r²SCAN+rVV10 predicts that Cu2SbSe3 [C2/m] has a mean interband ε2 from 800 to 2500 nm of 9.1. DFT (r2SCAN) predicts that Au4Sc3Ge2Si2 [Immm, No. 71] has a mean interband ε2 from 800 to 2500 nm of 23. DFT (r2SCAN) gives Ag5SeO6 [C2/m] a mean interband ε2 from 800 to 2500 nm of 7.4. DFT (r2SCAN) gives RhCa2SrBa [P4/mmm, No. 123] a mean interband ε2 from 800 to 2500 nm of 25. DFT (r2SCAN) predicts that BiLa3O2 [I4/mmm, No. 139] has a mean interband ε2 from 800 to 2500 nm of 13. DFT (r2SCAN) gives Ru2Zr [Fd-3m, No. 227] a mean interband ε2 from 800 to 2500 nm of 84. r²SCAN+rVV10 gives PtTa2Te6 [C2/m, No. 12] a mean interband ε2 from 800 to 2500 nm of 17. DFT (r2SCAN) gives AlMoB4 [Immm, No. 71] a mean interband ε2 from 800 to 2500 nm of 18. DFT (r2SCAN) predicts that SnNb4B2P [P-6m2, No. 187] has a mean interband ε2 from 800 to 2500 nm of 25. DFT (r2SCAN) predicts that SmNiGe3 [Cmmm] has a mean interband ε2 from 800 to 2500 nm of 26. DFT (r2SCAN) gives Ag2Pd2Mg [C2/m, No. 12] a mean interband ε2 from 800 to 2500 nm of 14. DFT (r2SCAN) predicts that Pd7MnAs2 [I4/mmm, No. 139] has a mean interband ε2 from 800 to 2500 nm of 31. DFT (r2SCAN) predicts that GaIrNb [P-6m2, No. 187] has a mean interband ε2 from 800 to 2500 nm of 7.5. DFT (r2SCAN) gives NiZr4Si4 [C2/m, No. 12] a mean interband ε2 from 800 to 2500 nm of 31. DFT (r2SCAN) predicts that AlPd3La2Si4 [P-4m2, No. 115] has a mean interband ε2 from 800 to 2500 nm of 23. DFT (r2SCAN) gives ZnMg3Sr4 [P4/mmm, No. 123] a mean interband ε2 from 800 to 2500 nm of 20. DFT (r2SCAN) gives PtIr3 [R-3m, No. 166] a mean interband ε2 from 800 to 2500 nm of 93. r²SCAN+rVV10 gives AuLa5Te4 [I4/m, No. 87] a mean interband ε2 from 800 to 2500 nm of 26. DFT (r2SCAN) predicts that TaLaSe3 [C2/m, No. 12] has a mean interband ε2 from 800 to 2500 nm of 3.1. DFT (r2SCAN) gives LaMg6In4 [P-6m2] a mean interband ε2 from 800 to 2500 nm of 54. DFT (r2SCAN) gives AlZrMg2 [P4/mmm, No. 123] a mean interband ε2 from 800 to 2500 nm of 22. DFT (r2SCAN) gives GaLu3Se2 [Immm, No. 71] a mean interband ε2 from 800 to 2500 nm of 18. DFT (r2SCAN) gives VWMn2 [P4/mmm] a mean interband ε2 from 800 to 2500 nm of 32. DFT (r2SCAN) gives Ag2Pd3Y2 [C2/m, No. 12] a mean interband ε2 from 800 to 2500 nm of 29. DFT (r2SCAN) gives Ir2V2La [I4/mmm, No. 139] a mean interband ε2 from 800 to 2500 nm of 35. DFT (r2SCAN) predicts that Co2CaSi3 [Cmcm, No. 63] has a mean interband ε2 from 800 to 2500 nm of 29. DFT (r2SCAN) gives Zn2Au6Ni [C2/m, No. 12] a mean interband ε2 from 800 to 2500 nm of 44. DFT (r2SCAN) gives PtNi3Zr4 [Pmm2, No. 25] a mean interband ε2 from 800 to 2500 nm of 44. DFT (r2SCAN) predicts that La3Si2O [C2/c, No. 15] has a mean interband ε2 from 800 to 2500 nm of 16. DFT (r2SCAN) predicts that AlMn2MgGe2 [P4mm, No. 99] has a mean interband ε2 from 800 to 2500 nm of 18. DFT (r2SCAN) predicts that SrY5In6 [Immm] has a mean interband ε2 from 800 to 2500 nm of 28. DFT (r2SCAN) gives YTa2Si2 [I4/mmm] a mean interband ε2 from 800 to 2500 nm of 20.